Crystal & Space group & Theory & Result \\
\hline
ZrY4Sb5 & I4/mmm & r2SCAN+rVV10 & field gradient Vzz (Zr) -5.35 ×10²¹ V/m²; field gradient's asymmetry (Zr) 0.00; quadrupole coupling size (Zr) 22.8 MHz; highest NQR line (Zr) 6.83 MHz \\
C12H11ClN2O8 & C2/c & r2SCAN+rVV10 & field gradient Vzz (N) 2.17 ×10²¹ V/m²; field gradient's asymmetry (N) 0.86; quadrupole coupling size (N) 1.07 MHz; highest NQR line (N) 1.04 MHz; field gradient Vzz (Cl) -0.25 ×10²¹ V/m²; field gradient's asymmetry (Cl) 0.48 \\
La6NiGe2 & P-62m & DFT-r2SCAN & field gradient Vzz (Ni) 4.66 ×10²¹ V/m²; field gradient's asymmetry (Ni) 0.00; quadrupole coupling size (Ni) 18.2 MHz; highest NQR line (Ni) 9.12 MHz; field gradient Vzz (Ge) -1.43 ×10²¹ V/m²; field gradient's asymmetry (Ge) 0.00 \\
ZnRu5Y2B2 & P4/mbm & DFT-r2SCAN & field gradient Vzz (Y) 10.7 ×10²¹ V/m²; field gradient's asymmetry (Y) 0.55; field gradient Vzz (Zn) 0.75 ×10²¹ V/m²; field gradient's asymmetry (Zn) 0.00; quadrupole coupling size (Zn) 2.21 MHz; highest NQR line (Zn) 0.663 MHz \\
ScTi3Ga3 & P63/m & DFT-r2SCAN & field gradient Vzz (Sc) 1.78 ×10²¹ V/m²; field gradient's asymmetry (Sc) 0.00; quadrupole coupling size (Sc) 9.47 MHz; highest NQR line (Sc) 2.03 MHz; field gradient Vzz (Ti) -2.18 ×10²¹ V/m²; field gradient's asymmetry (Ti) 0.08 \\
PdTeSe2 & P2/c & DFT-r2SCAN & field gradient Vzz (Te) -65.0 ×10²¹ V/m²; field gradient's asymmetry (Te) 0.60; field gradient Vzz (Se) 11.1 ×10²¹ V/m²; field gradient's asymmetry (Se) 0.61 \\
V3O5B & P21212 & r2SCAN+U & field gradient Vzz (B) 2.72 ×10²¹ V/m²; field gradient's asymmetry (B) 0.00; quadrupole coupling size (B) 2.67 MHz; highest NQR line (B) 1.33 MHz \\
NiZnCu2Te4 & I-42m & r2SCAN+rVV10 & field gradient Vzz (Cu) -0.01 ×10²¹ V/m²; field gradient Vzz (Zn) 0.61 ×10²¹ V/m²; field gradient's asymmetry (Zn) 0.00; quadrupole coupling size (Zn) 1.79 MHz; highest NQR line (Zn) 0.537 MHz; field gradient Vzz (Te) 4.03 ×10²¹ V/m² \\
PdY5Te4 & I4/m & r2SCAN+rVV10 & field gradient Vzz (Pd) -16.9 ×10²¹ V/m²; field gradient's asymmetry (Pd) 0.00; quadrupole coupling size (Pd) 270 MHz; highest NQR line (Pd) 81.0 MHz; field gradient Vzz (Te) 4.74 ×10²¹ V/m²; field gradient's asymmetry (Te) 0.90 \\
Sr2AgAuBi2 & P-6m2 & r2SCAN+rVV10 & field gradient Vzz (Sr) 0.48 ×10²¹ V/m²; field gradient's asymmetry (Sr) 0.00; quadrupole coupling size (Sr) 3.56 MHz; highest NQR line (Sr) 0.593 MHz; field gradient Vzz (Ag) 14.1 ×10²¹ V/m²; field gradient's asymmetry (Ag) 0.00 \\
SnAg2Sr2 & P4/mbm & DFT-r2SCAN & field gradient Vzz (Sn) 3.30 ×10²¹ V/m²; field gradient's asymmetry (Sn) 0.00 \\
Co5B2P & I4/mcm & DFT-r2SCAN & field gradient Vzz (B) 0.23 ×10²¹ V/m²; field gradient's asymmetry (B) 0.28; quadrupole coupling size (B) 0.226 MHz; highest NQR line (B) 0.114 MHz; field gradient Vzz (P) 2.99 ×10²¹ V/m²; field gradient's asymmetry (P) 0.00 \\
ScNi4B & P6/mmm & DFT-r2SCAN & field gradient Vzz (B) -0.73 ×10²¹ V/m²; field gradient's asymmetry (B) 0.00; quadrupole coupling size (B) 0.713 MHz; highest NQR line (B) 0.357 MHz \\
MnCoS4 & P21/c & DFT-r2SCAN & field gradient Vzz (Co) -6.14 ×10²¹ V/m²; field gradient's asymmetry (Co) 0.64; quadrupole coupling size (Co) 62.3 MHz; highest NQR line (Co) 12.8 MHz; field gradient Vzz (Mn) -1.41 ×10²¹ V/m²; field gradient's asymmetry (Mn) 0.41 \\
PuTl2NaI6 & R3 & r2SCAN+U & field gradient Vzz (Na) 0.081 ×10²¹ V/m²; field gradient's asymmetry (Na) 0.48; quadrupole coupling size (Na) 0.203 MHz; highest NQR line (Na) 0.105 MHz \\
Pd2MgSc2 & Immm & DFT-r2SCAN & field gradient Vzz (Sc) -1.40 ×10²¹ V/m²; field gradient's asymmetry (Sc) 0.16; quadrupole coupling size (Sc) 7.46 MHz; highest NQR line (Sc) 1.59 MHz; field gradient Vzz (Mg) 2.77 ×10²¹ V/m²; field gradient's asymmetry (Mg) 0.53 \\
AuIrMg2 & P4/mmm & DFT-r2SCAN & field gradient Vzz (Mg) 1.31 ×10²¹ V/m²; field gradient's asymmetry (Mg) 0.82; quadrupole coupling size (Mg) 6.31 MHz; highest NQR line (Mg) 1.72 MHz \\
MgBi4O8 & P1 & DFT-r2SCAN & field gradient Vzz (Mg) 1.35 ×10²¹ V/m²; field gradient's asymmetry (Mg) 0.46; quadrupole coupling size (Mg) 6.50 MHz; highest NQR line (Mg) 1.88 MHz \\
Sn4BiTeSe2 & P2/m & r2SCAN+rVV10 & field gradient Vzz (Bi) 7.77 ×10²¹ V/m²; field gradient's asymmetry (Bi) 0.92; quadrupole coupling size (Bi) 79.3 MHz; highest NQR line (Bi) 12.3 MHz; field gradient Vzz (Te) 5.85 ×10²¹ V/m²; field gradient's asymmetry (Te) 0.22 \\
PuRhInO6 & P-31c & r2SCAN+U & field gradient Vzz (O) -8.35 ×10²¹ V/m²; field gradient's asymmetry (O) 0.67; quadrupole coupling size (O) 5.17 MHz; highest NQR line (O) 1.44 MHz \\
AgCdRhCl6 & P-31c & DFT-r2SCAN & field gradient Vzz (Cl) 17.0 ×10²¹ V/m²; field gradient's asymmetry (Cl) 0.90; quadrupole coupling size (Cl) 33.6 MHz; highest NQR line (Cl) 18.9 MHz \\
C8H16HgMnN12S8 & I-4 & r2SCAN+rVV10 & field gradient Vzz (Mn) 3.98 ×10²¹ V/m²; field gradient's asymmetry (Mn) 0.00; quadrupole coupling size (Mn) 31.7 MHz; highest NQR line (Mn) 9.52 MHz \\
C6H16Cl2CuN8O2S2 & P21/c & r2SCAN+rVV10 & field gradient Vzz (Cu) -11.5 ×10²¹ V/m²; field gradient's asymmetry (Cu) 0.18; quadrupole coupling size (Cu) 60.9 MHz; highest NQR line (Cu) 30.6 MHz; field gradient Vzz (O) -12.8 ×10²¹ V/m²; field gradient's asymmetry (O) 0.83 \\
Np2Na2O7 & P21/c & r2SCAN+U & field gradient Vzz (Na) 0.70 ×10²¹ V/m²; field gradient's asymmetry (Na) 0.38; quadrupole coupling size (Na) 1.75 MHz; highest NQR line (Na) 0.897 MHz \\
AuAgRb2Br6 & I4/mmm & r2SCAN+rVV10 & field gradient Vzz (Rb) 0.73 ×10²¹ V/m²; field gradient's asymmetry (Rb) 0.00; quadrupole coupling size (Rb) 2.37 MHz; highest NQR line (Rb) 1.18 MHz; field gradient Vzz (Ag) -12.4 ×10²¹ V/m²; field gradient's asymmetry (Ag) 0.00 \\
B2SeS2 & I41md & DFT-r2SCAN & field gradient Vzz (B) -0.44 ×10²¹ V/m²; field gradient's asymmetry (B) 0.87; quadrupole coupling size (B) 0.431 MHz; highest NQR line (B) 0.241 MHz; field gradient Vzz (Se) -34.7 ×10²¹ V/m²; field gradient's asymmetry (Se) 0.81 \\
Rh2NiSb & Pmmn & DFT-r2SCAN & field gradient Vzz (Sb) 3.14 ×10²¹ V/m²; field gradient's asymmetry (Sb) 0.39; quadrupole coupling size (Sb) 41.2 MHz; highest NQR line (Sb) 12.0 MHz \\
BiAg2SbSe4 & Imma & DFT-r2SCAN & field gradient Vzz (Bi) -2.80 ×10²¹ V/m²; field gradient's asymmetry (Bi) 0.28; quadrupole coupling size (Bi) 28.5 MHz; highest NQR line (Bi) 4.73 MHz; field gradient Vzz (Sb) -0.95 ×10²¹ V/m²; field gradient's asymmetry (Sb) 0.32 \\
AlFe6Y12 & Im-3 & DFT-r2SCAN & field gradient Vzz (Y) -5.88 ×10²¹ V/m²; field gradient's asymmetry (Y) 0.02; field gradient Vzz (Fe) -5.36 ×10²¹ V/m²; field gradient's asymmetry (Fe) 0.38; field gradient Vzz (Al) 0.00 ×10²¹ V/m² \\
Al2Sc6N & Fm-3m & DFT-r2SCAN & field gradient Vzz (Sc) -4.37 ×10²¹ V/m²; field gradient's asymmetry (Sc) 0.00; quadrupole coupling size (Sc) 23.3 MHz; highest NQR line (Sc) 4.98 MHz; field gradient Vzz (Al) 0.00 ×10²¹ V/m²; field gradient Vzz (N) 0.00 ×10²¹ V/m² \\
RuY2 & I4/mcm & DFT-r2SCAN & field gradient Vzz (Y) -8.15 ×10²¹ V/m²; field gradient's asymmetry (Y) 0.99; field gradient Vzz (Ru) -14.0 ×10²¹ V/m²; field gradient's asymmetry (Ru) 0.00; quadrupole coupling size (Ru) 156 MHz; highest NQR line (Ru) 46.8 MHz \\
Hf2TiNi3PdAs4 & Pm & DFT-r2SCAN & field gradient Vzz (Ti) -1.20 ×10²¹ V/m²; field gradient's asymmetry (Ti) 0.82; quadrupole coupling size (Ti) 7.17 MHz; highest NQR line (Ti) 1.42 MHz \\